According to r2SCAN+U, Pd<sub>2</sub>CoCl<sub>6</sub> (P-31m) has a density of 3.92 g/cm^3 and an energy relative to the most stable decomposition products of 53 meV per atom.